{"formula": "Ge2Ta2O7", "sg": "Cmc2_1, No. 36", "case": "hole-type charge carriers", "xc": "HSE06 with spin–orbit coupling", "peak τ-scaled power factor σS²/τ at 300 K [×10¹⁰ W/(m K² s)]": 5.1, "peak τ-scaled power factor σS²/τ at 600 K [×10¹⁰ W/(m K² s)]": 13, "peak τ-scaled power factor σS²/τ at 900 K [×10¹⁰ W/(m K² s)]": 21}
{"formula": "Na3TlO2", "sg": "Pnma, No. 62", "case": "hole-type charge carriers", "xc": "HSE06 with spin–orbit coupling", "peak τ-scaled power factor σS²/τ at 300 K [×10¹⁰ W/(m K² s)]": 11, "peak τ-scaled power factor σS²/τ at 600 K [×10¹⁰ W/(m K² s)]": 22, "peak τ-scaled power factor σS²/τ at 900 K [×10¹⁰ W/(m K² s)]": 28}
{"formula": "BaCaMgAsP", "sg": "Cmc21", "case": "electrons", "xc": "HSE06 with spin–orbit coupling", "peak τ-scaled power factor σS²/τ at 300 K [×10¹⁰ W/(m K² s)]": 3.6, "peak τ-scaled power factor σS²/τ at 600 K [×10¹⁰ W/(m K² s)]": 12, "peak τ-scaled power factor σS²/τ at 900 K [×10¹⁰ W/(m K² s)]": 25}
{"formula": "In3AsP2", "sg": "Cc, No. 9", "case": "hole-type charge carriers", "xc": "HSE06 with spin–orbit coupling", "peak τ-scaled power factor σS²/τ at 300 K [×10¹⁰ W/(m K² s)]": 10, "peak τ-scaled power factor σS²/τ at 600 K [×10¹⁰ W/(m K² s)]": 34, "peak τ-scaled power factor σS²/τ at 900 K [×10¹⁰ W/(m K² s)]": 60}
{"formula": "SrLaAuS3", "sg": "Cmcm, No. 63", "case": "hole-type charge carriers", "xc": "r²SCAN with spin–orbit coupling", "peak τ-scaled power factor σS²/τ at 300 K [×10¹⁰ W/(m K² s)]": 6.6, "peak τ-scaled power factor σS²/τ at 600 K [×10¹⁰ W/(m K² s)]": 19, "peak τ-scaled power factor σS²/τ at 900 K [×10¹⁰ W/(m K² s)]": 29}
{"formula": "Bi4Te5S", "sg": "Cm, No. 8", "case": "electron transport", "xc": "r²SCAN with spin–orbit coupling", "remark": "The undoped crystal's own electrons and holes change the coefficient by 10 μV/K or more up to 10¹⁹ per cm³ at 300 K, up to 10¹⁹ at 600 K and up to 10²⁰ at 900 K, and the second set's often at heavier doping and lower temperature too. Those values hang on the gap, and on giving electrons and holes the same relaxation time. r2SCAN usually makes a gap too narrow. HSE06 gives these bands a gap of 0.04 eV", "peak τ-scaled power factor σS²/τ at 300 K [×10¹⁰ W/(m K² s)]": 3.7, "peak τ-scaled power factor σS²/τ at 600 K [×10¹⁰ W/(m K² s)]": 7.3, "peak τ-scaled power factor σS²/τ at 900 K [×10¹⁰ W/(m K² s)]": 14}
{"formula": "Sr3ZnSb2O9", "sg": "P-3m1, No. 164", "case": "electron transport", "xc": "r²SCAN with spin–orbit coupling", "peak τ-scaled power factor σS²/τ at 300 K [×10¹⁰ W/(m K² s)]": 2.0, "peak τ-scaled power factor σS²/τ at 600 K [×10¹⁰ W/(m K² s)]": 5.6, "peak τ-scaled power factor σS²/τ at 900 K [×10¹⁰ W/(m K² s)]": 10}
{"formula": "tungstia", "sg": "Pbcm, No. 57", "case": "hole-type charge carriers", "xc": "r²SCAN with spin–orbit coupling", "peak τ-scaled power factor σS²/τ at 300 K [×10¹⁰ W/(m K² s)]": 28, "peak τ-scaled power factor σS²/τ at 600 K [×10¹⁰ W/(m K² s)]": 59, "peak τ-scaled power factor σS²/τ at 900 K [×10¹⁰ W/(m K² s)]": 84}
{"formula": "CaAuBi", "sg": "F-43m", "case": "electrons", "xc": "r²SCAN with spin–orbit coupling", "remark": "The undoped crystal's own electrons and holes change the coefficient by 10 μV/K or more up to 10²⁰ per cm³ at 300 K, up to 10²⁰ at 600 K and up to 10²¹ at 900 K, and the second set's often at heavier doping and lower temperature too. Those values hang on the overlap, and on giving electrons and holes the same relaxation time. r2SCAN can close a real gap. HSE06 gives these bands no gap", "peak τ-scaled power factor σS²/τ at 300 K [×10¹⁰ W/(m K² s)]": 7.5, "peak τ-scaled power factor σS²/τ at 600 K [×10¹⁰ W/(m K² s)]": 22, "peak τ-scaled power factor σS²/τ at 900 K [×10¹⁰ W/(m K² s)]": 44}
{"formula": "AgSc(SeO4)2", "sg": "C2/m, No. 12", "case": "hole-type charge carriers", "xc": "r²SCAN with spin–orbit coupling", "remark": "The holes are so heavy that they may hop rather than move in bands, which the calculation assumes", "peak τ-scaled power factor σS²/τ at 300 K [×10¹⁰ W/(m K² s)]": 7.9, "peak τ-scaled power factor σS²/τ at 600 K [×10¹⁰ W/(m K² s)]": 7.2, "peak τ-scaled power factor σS²/τ at 900 K [×10¹⁰ W/(m K² s)]": 5.9}
{"formula": "ZrSeS", "sg": "P3m1, No. 156", "case": "electron transport", "xc": "HSE06 with spin–orbit coupling", "peak τ-scaled power factor σS²/τ at 300 K [×10¹⁰ W/(m K² s)]": 25, "peak τ-scaled power factor σS²/τ at 600 K [×10¹⁰ W/(m K² s)]": 69, "peak τ-scaled power factor σS²/τ at 900 K [×10¹⁰ W/(m K² s)]": 110}
{"formula": "ZrP2O6F2", "sg": "P-3m1, No. 164", "case": "electron transport", "xc": "HSE06 with spin–orbit coupling", "peak τ-scaled power factor σS²/τ at 300 K [×10¹⁰ W/(m K² s)]": 8.3, "peak τ-scaled power factor σS²/τ at 600 K [×10¹⁰ W/(m K² s)]": 17, "peak τ-scaled power factor σS²/τ at 900 K [×10¹⁰ W/(m K² s)]": 28}